Calculated properties

Tb4N2Se3 [C2/m, no. 12] by r2SCAN → highest polar longitudinal frequency 683 cm-1
ZrBaGeO5 [C2/c, no. 15] by r2SCAN → highest polar longitudinal frequency 795 cm-1